According to DFT (r2SCAN), tetragonal Ti4Ni5Zn (space group P4/mmm, #123) (remark: metallic, and in good metals electrons carry most of the heat) has a bulk over shear modulus of 4.77, a longitudinal sound speed of 5.59 km/s, a transverse sound speed of 2.26 km/s, a mean sound speed of 2.56 km/s, a Debye temperature of 324 K and a minimum lattice thermal conductivity of 1.0 W/(m K).
According to r2SCAN+rVV10, monoclinic La4SbAs2Te (space group P2/m, #10) (remark: metallic, and in good metals electrons carry most of the heat) has a bulk over shear modulus of 1.72, a longitudinal sound speed of 4.32 km/s, a transverse sound speed of 2.47 km/s, a mean sound speed of 2.75 km/s, a Debye temperature of 258 K and a minimum lattice thermal conductivity of 0.51 W/(m K).
According to DFT (r2SCAN), Sr2InIrO6 (space group C2/m) has a bulk over shear modulus of 2.94, a longitudinal sound speed of 5.61 km/s, a transverse sound speed of 2.72 km/s, a mean sound speed of 3.05 km/s, a Debye temperature of 385 K and a minimum lattice thermal conductivity of 1.1 W/(m K).
According to r2SCAN+U, orthorhombic ErMnO3 (space group Pnma, #62) has a bulk over shear modulus of 2.26, a longitudinal sound speed of 5.97 km/s, a transverse sound speed of 3.15 km/s, a mean sound speed of 3.52 km/s, a Debye temperature of 470 K and a minimum lattice thermal conductivity of 1.4 W/(m K).